Computed values

Crystal	Space group	Theory	Result
Y3RuI3	P21/m	r2SCAN+rVV10	energy above the convex hull 0.0 meV atom⁻¹; crystal binding energy relative to isolated atoms 4.58 eV/atom; N(EF) 0.28 per eV per atom; γ_bare 4.55 mJ/(mol K²); calculated density 5.63 g/cc; ΔEf with SOC -1.131 eV/atom
Ca3AgAl3	C2/m	DFT (r2SCAN)	energy above the convex hull 63 meV atom⁻¹; crystal binding energy relative to isolated atoms 3.11 eV/atom; N(EF) 0.65 per eV per atom; γ_bare 10.71 mJ/(mol K²); calculated density 2.83 g/cc
Hf2Ta2Pd	I4/mmm	DFT (r2SCAN)	energy above the convex hull 25 meV atom⁻¹; crystal binding energy relative to isolated atoms 6.84 eV/atom; N(EF) 0.80 per eV per atom; γ_bare 9.45 mJ/(mol K²); calculated density 14.7 g/cc; ΔEf with SOC -0.288 eV/atom
Sc2Pt4AlSn	Amm2	DFT (r2SCAN)	energy above the convex hull 87 meV atom⁻¹; crystal binding energy relative to isolated atoms 5.78 eV/atom; N(EF) 0.31 per eV per atom; γ_bare 5.92 mJ/(mol K²); calculated density 12.02 g/cc; ΔEf with SOC -1.045 eV/atom
Ag2MnAuBr6	R3	r2SCAN+U+rVV10	energy above the convex hull 86 meV atom⁻¹; N(EF) 0.65 per eV per atom; γ_bare 15.3 mJ/(mol K²); calculated density 5.99 g/cc; ΔEf with SOC -0.519 eV/atom
Pd3Bi2Te2	C2/m	DFT (r2SCAN)	energy above the convex hull 35 meV atom⁻¹; crystal binding energy relative to isolated atoms 3.37 eV/atom; N(EF) 0.27 per eV per atom; γ_bare 4.48 mJ/(mol K²); calculated density 9.77 g/cc; ΔEf with SOC -0.279 eV/atom
Ca3Pb	Pm-3m	DFT (r2SCAN)	energy above the convex hull 53 meV atom⁻¹; crystal binding energy relative to isolated atoms 2.75 eV/atom; N(EF) 0.07 per eV per atom; γ_bare 0.68 mJ/(mol K²); calculated density 4.25 g/cc; ΔEf with SOC -0.488 eV/atom
ErCo5P3	Pnma	DFT (r2SCAN)	energy above the convex hull 0.0 meV atom⁻¹; N(EF) 0.38 per eV per atom; γ_bare 8.10 mJ/(mol K²); calculated density 8.60 g/cc; total magnetic moment without the 4f contribution 0.00 μB per formula unit
IrAl4Ge	I41/amd	DFT (r2SCAN)	energy above the convex hull 0.0 meV atom⁻¹; crystal binding energy relative to isolated atoms 4.75 eV/atom; N(EF) 0.29 per eV per atom; γ_bare 4.08 mJ/(mol K²); calculated density 5.85 g/cc; ΔEf with SOC -0.515 eV/atom
Pd8Ga	I4/mmm	DFT (r2SCAN)	energy above the convex hull 12 meV atom⁻¹; crystal binding energy relative to isolated atoms 4.18 eV/atom; N(EF) 1.18 per eV per atom; γ_bare 25.11 mJ/(mol K²); calculated density 11.51 g/cc
SrNiIrP2	I-4m2	DFT (r2SCAN)	energy above the convex hull 101 meV atom⁻¹; crystal binding energy relative to isolated atoms 4.93 eV/atom; N(EF) 0.60 per eV per atom; γ_bare 7.05 mJ/(mol K²); calculated density 7.42 g/cc; ΔEf with SOC -0.854 eV/atom
RbCu2TcBr8	C2/m	r2SCAN+rVV10	energy above the convex hull 79 meV atom⁻¹; crystal binding energy relative to isolated atoms 3.00 eV/atom; N(EF) 0.49 per eV per atom; γ_bare 13.9 mJ/(mol K²); calculated density 4.48 g/cc